Li3SnC2 (Imm2); vdW-DF-C09; cell volume V (24 atoms): 410.3 Å³
tetragonal Sc₄CoAg₃ intermetallic (P4/mmm); DFT-PBEsol; unit cell volume: 145.0 Å³; number of atoms in the cell: 8
Pb2MgWO6 (Fm-3m); DFT-r2SCAN; unit cell volume (Z = 4): 506.0 Å³
triclinic Rh(SO₄)F (P1̄); DFT-r2SCAN; unit-cell volume (Z = 2): 163.5 Å³
FrCsMnF5 (Pmmm); DFT-HSE06; cell volume V: 184.0 Å³; number of atoms in the cell: 8
tetragonal Ti₄Ru₄C₃N (I4mm); DFT-HSE06; unit cell volume (Z = 2): 267.7 Å³
Mo4InGeC2 (P-6m2); DFT-PBEsol; cell volume V: 109.6 Å³; number of atoms in the cell: 8
tiemannite (HgSe); revPBE; unit cell volume (8 atoms): 253.4 Å³